First-principles data

Sn3SSe5 [P3m1] by rVV10 => volume of the conventional unit cell (9 atoms) 238.0 Å³, volume per atom 26.44 Å³
CdZnCl4 [C2/m] by PBE+D3(BJ) => unit cell volume 275.6 Å³, number of formula units Z 2, volume per atom 22.97 Å³
cubic Na4HI3 [Pm-3m] by PET-OMAD-S (machine-learned potential) => unit cell volume (Z = 1) 242.1 Å³
hexagonal Bi(CO3)F [P-62m] by r2SCAN => unit cell volume 212.2 Å³, number of atoms in the cell 18, volume per atom 11.79 Å³